Calculated properties

Task: estimate the PET-OMAD-S (machine-learned potential) result for Ga5Sc4Si3 in Cm, #8.
Answer: shear modulus (Hill average) 36.17 GPa, Young's modulus (Hill average) 94.41 GPa, highest zone-centre vibration of the computed cell 320.0 cm⁻¹, Poisson's ratio (Hill average) 0.305, longitudinal speed of sound in a polycrystal 5.104 km/s and transverse speed of sound in a polycrystal 2.704 km/s

Q: What does PET-OMat-S (machine-learned potential) give for AlRuZr4C2 in P-6m2, #187?
A: The shear modulus (Hill average) is 64.81 GPa, the Young's modulus (Hill average) is 167.7 GPa, the elastic constant C11 is 233.7 GPa, the elastic constant C12 is 92.63 GPa, the elastic constant C13 is 76.23 GPa and the elastic constant C33 is 261.7 GPa.

Q: What does PET-MAD-S 1.6 (machine-learned potential) give for GaIn4P3As2 in Cm, #8?
A: The shear modulus (Hill average) is 31.04 GPa, the Young's modulus (Hill average) is 79.85 GPa, the Poisson's ratio (Hill average) is 0.286, the Vickers hardness (empirical estimate) is 4.687 GPa, the longitudinal speed of sound in a polycrystal is 4.553 km/s and the transverse speed of sound in a polycrystal is 2.492 km/s.

Task: estimate the SevenNet-l3i5 (machine-learned potential) result for Cu3FeSe4 in P-43m.
Answer: shear modulus (Hill average) 11.22 GPa, Young's modulus (Hill average) 30.30 GPa, elastic constant C11 49.52 GPa, elastic constant C12 26.01 GPa, elastic constant C44 10.87 GPa and Poisson's ratio (Hill average) 0.351

Q: What does PET-OMAD-S (machine-learned potential) give for defect chalcopyrite zinc gallium telluride?
A: The shear modulus (Hill average) is 20.74 GPa, the Young's modulus (Hill average) is 51.39 GPa, the elastic constant C11 is 49.77 GPa, the elastic constant C12 is 21.90 GPa, the elastic constant C13 is 24.97 GPa and the elastic constant C33 is 52.79 GPa.

Q: What does PET-OMat-S (machine-learned potential) give for CdPd2 in C2/m, #12 (on the lattice of Pd2In)?
A: The shear modulus (Hill average) is 36.64 GPa, the Young's modulus (Hill average) is 99.48 GPa, the Poisson's ratio (Hill average) is 0.357, the longitudinal speed of sound in a polycrystal is 3.948 km/s, the transverse speed of sound in a polycrystal is 1.860 km/s and the elastic Debye temperature is 242.4 K.

Q: What does SevenNet-0 (machine-learned potential) give for Al4AgCoSc2 in Amm2, #38?
A: The shear modulus (Hill average) is 23.62 GPa, the Young's modulus (Hill average) is 65.59 GPa, the Poisson's ratio (Hill average) is 0.389, the longitudinal speed of sound in a polycrystal is 5.416 km/s, the transverse speed of sound in a polycrystal is 2.313 km/s and the elastic Debye temperature is 301.9 K.

Task: estimate the PET-OMat-S (machine-learned potential) result for NiRhAl2 in R3m.
Answer: shear modulus (Hill average) 66.50 GPa, Young's modulus (Hill average) 171.6 GPa, elastic constant C11 212.7 GPa, elastic constant C12 95.51 GPa, elastic constant C13 72.28 GPa and elastic constant C33 336.3 GPa

Q: What does SevenNet-l3i5 (machine-learned potential) give for CuYCaS3 in C2/m, #12?
A: The shear modulus (Hill average) is 31.28 GPa, the Young's modulus (Hill average) is 79.54 GPa, the Poisson's ratio (Hill average) is 0.271, the longitudinal speed of sound in a polycrystal is 5.142 km/s, the transverse speed of sound in a polycrystal is 2.880 km/s and the elastic Debye temperature is 344.9 K.

Q: What does MACE-MPA-0 (machine-learned potential) give for Pb4Sr2TeSe5 in C2/m, #12?
A: The shear modulus (Hill average) is 22.89 GPa, the Young's modulus (Hill average) is 57.91 GPa, the highest zone-centre vibration of the computed cell is 171.1 cm⁻¹, the energy of mixing from SrPb2Te3 and SrPb2Se3 in the P-3m1 structure is -3.232 meV/atom, the Poisson's ratio (Hill average) is 0.265 and the longitudinal speed of sound in a polycrystal is 3.276 km/s.

Q: What does PET-OMAD-S+D3(BJ) (machine-learned potential) give for Na4AgCl5 in Immm, #71?
A: The shear modulus (Hill average) is 16.30 GPa, the Young's modulus (Hill average) is 42.43 GPa, the Poisson's ratio (Hill average) is 0.301, the longitudinal speed of sound in a polycrystal is 4.330 km/s, the transverse speed of sound in a polycrystal is 2.309 km/s and the elastic Debye temperature is 280.7 K.

Q: What does PET-OMat-S (machine-learned potential) give for Ti4FePd3 in P4/mmm?
A: The shear modulus (Hill average) is 45.69 GPa, the Young's modulus (Hill average) is 124.6 GPa, the elastic constant C11 is 213.7 GPa, the elastic constant C12 is 98.13 GPa, the elastic constant C13 is 133.1 GPa and the elastic constant C33 is 219.3 GPa.

Task: estimate the SevenNet-0+D3(BJ) (machine-learned potential) result for barium gallate in P21, #4.
Answer: shear modulus (Hill average) 31.80 GPa, Young's modulus (Hill average) 83.08 GPa, Poisson's ratio (Hill average) 0.306, longitudinal speed of sound in a polycrystal 4.746 km/s, transverse speed of sound in a polycrystal 2.509 km/s and elastic Debye temperature 331.4 K

Task: estimate the MACE-MPA-0 (machine-learned potential) result for Pt9TiHf2 in P-3m1, #164.
Answer: shear modulus (Hill average) 106.3 GPa, Young's modulus (Hill average) 279.4 GPa, highest zone-centre vibration of the computed cell 209.9 cm⁻¹, energy of mixing from TiPt3 and HfPt3 in the Pm-3m structure 10.46 meV/atom, Poisson's ratio (Hill average) 0.314 and longitudinal speed of sound in a polycrystal 4.580 km/s

Task: estimate the PET-OMAD-S (machine-learned potential) result for InCdSbS in R3m, #160.
Answer: shear modulus (Hill average) 18.74 GPa, Young's modulus (Hill average) 49.55 GPa, elastic constant C11 75.33 GPa, elastic constant C12 31.29 GPa, elastic constant C13 30.43 GPa and elastic constant C33 83.87 GPa

Q: What does PET-OMat-S (machine-learned potential) give for BiCs3As6Se12 in P-3, #147?
A: The shear modulus (Hill average) is 5.69 GPa, the Young's modulus (Hill average) is 14.14 GPa, the elastic constant C11 is 22.98 GPa, the elastic constant C12 is 3.43 GPa, the elastic constant C13 is 4.60 GPa and the elastic constant C33 is 13.43 GPa.